First-principles data

compound & space group & theory & result \\
\hline
Ni-Pt-Mn compound Ni$_{2}$PtMn & P4/mmm, tetragonal & MACE-MPA-0 (machine-learned potential) & unit cell volume 51.44 Å³; number of atoms in the cell 4 \\
hafnium zirconium nitride Hf$_{5}$Zr$_{3}$N$_{8}$ & P2/m, monoclinic & r²SCAN & unit cell volume (16 atoms) 187.3 Å³; volume per atom 11.71 Å³ \\
Ta-W-Al compound Ta$_{3}$W$_{3}$Al$_{2}$ & R32, rhombohedral & r²SCAN & unit cell volume (hexagonal axes, 24 atoms) 391.1 Å³ \\
magnesium boride MgB & R-3m, rhombohedral & BEEF-vdW & unit cell volume (hexagonal axes) 151.9 Å³; number of formula units Z 6 \\
ZrNbTi$_{2}$V$_{2}$Ru$_{2}$ & P-4m2, tetragonal & r2SCAN+D3(BJ) & unit cell volume (8 atoms) 125.5 Å³; volume per atom 15.68 Å³ \\
Ge2SnSiO8 & Pmmm & r²SCAN & unit cell volume 115.9 Å³; number of atoms in the cell 12 \\
Zr4P2Se3S & Pm & r2SCAN+D3(BJ) & unit cell volume 219.2 Å³; number of formula units Z 1 \\
Al$_{4}$BiAsSb$_{2}$ & R3m, rhombohedral & r²SCAN & unit cell volume (hexagonal axes) 681.6 Å³; number of formula units Z 3 \\
niobium ruthenium telluride Nb$_{2}$RuTe$_{4}$ & C2/m, monoclinic & SevenNet-l3i5 (machine-learned potential) & unit cell volume 328.9 Å³; number of formula units Z 2 \\
Co3Ni2Si10 & Immm & GFN1-xTB (tight binding) & unit cell volume (Z = 2) 421.9 Å³; volume per atom 14.06 Å³ \\
Co4FePtNi12 & P-1 & MACE-MPA-0 (machine-learned potential) & unit cell volume (Z = 1) 203.9 Å³ \\
Mg3SSe2 & P-3m1 & PET-MAD-S 1.6 (machine-learned potential) & unit cell volume 117.4 Å³; number of formula units Z 1 \\
NiWP2 & P63/mmc & SOGGA & unit cell volume (8 atoms) 104.5 Å³ \\
perovskite KCoF$_{3}$ & Pm-3m, cubic & r2SCAN+D3 & unit cell volume 65.85 Å³; number of atoms in the cell 5; volume per atom 13.17 Å³ \\
Zr-Fe-Pd compound ZrFe$_{4}$Pd & F-43m, cubic & r²SCAN & unit cell volume 333.7 Å³; number of formula units Z 4 \\
thallium mercury osmium telluride Tl$_{16}$Hg$_{7}$OsTe$_{16}$ & P1, triclinic & r2SCAN+rVV10 & unit cell volume (Z = 1) 1308 Å³ \\
Al$_{5}$C$_{3}$N & P6$_{3}$mc, hexagonal & PBEsol & unit cell volume (18 atoms) 203.8 Å³ \\
Cu$_{2}$HgGeS$_{2}$Te$_{2}$ & C2, monoclinic & r²SCAN & unit cell volume 383.9 Å³; number of atoms in the cell 16 \\
potassium lanthanum indium chloride KLaIn$_{2}$Cl$_{6}$ & R3, rhombohedral & PBEsol & unit cell volume (hexagonal axes, 30 atoms) 1012 Å³ \\
antiperovskite Sr$_{3}$SnO & - & r2SCAN+rVV10 & unit cell volume 134.6 Å³; number of atoms in the cell 5 \\
cesium chromium tin bromide Cs$_{2}$CrSnBr$_{6}$ & P4/mmm, tetragonal & r2SCAN+rVV10 & unit cell volume (10 atoms) 337.9 Å³ \\
Cu2CdSiSe2S2 & Fmm2 & r²SCAN & unit cell volume (32 atoms) 661.4 Å³ \\
LiNiO$_{6}$Cl & P312, trigonal & PBE & unit cell volume 89.72 Å³; number of atoms in the cell 9; volume per atom 9.968 Å³ \\
Mg-Au-Zn compound MgAuZn & Cmcm, orthorhombic & r²SCAN & unit cell volume 210.1 Å³; number of formula units Z 4; volume per atom 17.51 Å³ \\